[DFT (PBEsol)] CuAgTi3TeP6O24 (#146): volume = 13.0 Å³ per atom
[r2SCAN meta-GGA] Sc2Tc3Si (P63/mmc): net magnetization = 0.00 Bohr magnetons per atom
[DFT (PBE)] TaW (Cmmm), (010) surface, 9.1 Å film: electronic density of states near the Fermi level (within about 0.2 eV) = 0.780 states/eV per atom
[HSE06@PBE] elpasolite cesium silver bismuth bromide: computed electronic band gap = 2.16 eV; vs experiment: band gap = 2.19 eV (elpasolite (double perovskite), powder, indirect)
[HSEsol] β-tungsten disilicide: computed smallest direct gap = 1.102 eV
[r²SCAN+rVV10] NaB3O5 (I-42d): bulk modulus of elasticity = 35 GPa, modulus of rigidity (G) = 22 GPa, modulus of elasticity in tension = 54 GPa
[DFT (PBE)] zinc-blende CdTe (F-43m), +3.6% biaxial strain in the (001) plane: computed electronic band gap = 0.35 eV; vs experiment: unstrained CdTe (F-43m): band gap = 1.5 eV (bulk)
[r2SCAN meta-GGA] ZrPdSn (#216): largest principal effective mass of holes = 0.76 m_0, valence-band DOS effective mass = 2.58 m_0, splitting between the top two valence bands at the VBM = 0.00 eV, smallest energy separation to the next band among states near the valence band maximum = 0.00 eV
[r²SCAN+rVV10] RaSeCl6 (#166): E_form = -1.40 eV/atom
[r²SCAN+rVV10] UAsS (#139): crystal density = 9.04 g cm⁻³, signed distance to the hull of all other phases (positive above) = 22 meV per atom, E_coh = 5.50 eV/atom, density of states at the Fermi level = 0.84 per eV per atom; vs experiment: UAsS (PbFCl type, P4/nmm): density = 9.326 g/cm³ (X-ray diffraction)
[r²SCAN+rVV10] ZnGaZrN3 (#160): volume = 11.9 Å³ per atom
[r2SCAN meta-GGA] LiRuB (#70): crystal density = 5.45 g cm⁻³, E_coh = 4.95 eV/atom, density of states at the Fermi level = 0.47 per eV per atom
[HSE06 hybrid DFT] SrSn2Cl6 (#143): computed lowest direct bandgap = 3.66 eV
[DFT (PBEsol)] Ga2AlP2Sb (#8) (remark: doubtful): mean electronic dielectric constant ε∞ = 11.92, direction-averaged lattice contribution to the thermal conductivity at room temperature = 20.28 W/m-K, direction-averaged lattice contribution to the thermal conductivity at room temperature with every element isotopically pure = 20.67 W/m-K, directionally averaged long-wavelength refractive index = 3.452
[r2SCAN meta-GGA] Co3ZnGe2 (#191): largest atom-resolved magnetic moment = 0.92 μB, μ_0M_s = 0.00 T, spin polarization ratio at the Fermi energy (absolute value) = 0.0 %, FM stabilisation energy against the most favourable competing order = -16.4 meV per magnetic atom
[DFT (PBE)] GaB2N2P (#119): hole eff. mass (directional harmonic avg.) = 0.344 m_0